At the HLE17 level, Co4Fe3Ge (No. 123) shows a magnetic moment per atom of 1.9 μ_B/atom.

At the r2SCAN+U shifted to the HSE06 gap level, BaCo2Sn4O11 (C2/c) shows a calculated absorption onset energy minus bandgap of 1.25 eV, a direct-transition absorption onset at α = 10 × 10⁴ cm⁻¹ of 4.71 eV, a coefficient of direct absorption for 589 nm light of 0.00 per μm and a theoretical maximum power conversion efficiency of a 0.5 μm thick solar cell from direct absorption of 1.2 %.

At the r2SCAN level, AgF4Rb3 (No. 31) shows a convex hull distance ΔE_hull of 38 meV/atom, a cohesive energy (E_coh) of 3.49 eV/atom and a theoretical density of 4.44 g/cm³.

According to r2SCAN, Co7Hf4Sn4 (No. 215) has a bulk modulus K of 159 GPa.

At the r2SCAN+rVV10 level, cubic Au(111) on cubic Cs2TeCl6(111) shows a minimum interfacial distance of 3.30 Å and a dipole-induced potential shift at the interface of 0.798 eV.

At the r2SCAN level, Fe2RaS3 (No. 38) shows a mean atomic volume of 23 Å^3/atom.

At the PBEsol level, RbRhF6 (R-3m) shows a bulk modulus K of 15 GPa.

At the r2SCAN+rVV10 level, AuBi4Pd (No. 140) shows a 6p-projected electron count per Bi site in the occupied bands of 3.1 and a centroid of the occupied Bi 6p PDOS (E_F = 0) of -3.14 eV.

According to HSE06, a tetragonal CdSnP2(110)/tetragonal MgGeAs2(110) stack (remark: not checked against measurements) has a valence band step from MgGeAs2 to CdSnP2 of -0.01 eV and a conduction band step from MgGeAs2 to CdSnP2 of -0.34 eV.

At the r2SCAN level, At2BaH2O7 (No. 15) shows a calculated E_gap of 3.7 eV.

At the r2SCAN level, Ag3F8Zr (No. 221) shows an avg. Bader vol. (Ag) of 17.0 Å^3, an avg. Bader vol. (Zr) of 9.7 Å^3 and an avg. Bader vol. (F) of 12.6 Å^3.

According to r2SCAN, AgGaSc (No. 187) (uniaxial strain ∥ [1-100]: +1.5%, transverse dimensions constant) has a minimum optical phonon frequency ω_min at the Γ point (imaginary modes negative) of 95.02 cm⁻¹.